{"compound": "amorphous Ni–N (72 at.% Ni and 28 at.% N)", "method": "DFT (r2SCAN)", "remark": "a learned potential made the glass; this method failed its lab check", "κ_lat at room temperature [W/(m K)]": 0.69}
{"compound": "amorphous FeB (atomic ratio Fe:B = 75:25)", "method": "DFT (r2SCAN)", "remark": "a learned potential made the glass; this method failed its lab check", "κ_lat at room temperature [W/(m K)]": 0.92}
{"compound": "amorphous Fe–Co–Ta–Zr (69 at.% Fe, 15 at.% Co, 10 at.% Ta and 6 at.% Zr)", "method": "DFT (r2SCAN)", "remark": "a learned potential made the glass; this method failed its lab check", "κ_lat at room temperature [W/(m K)]": 0.71}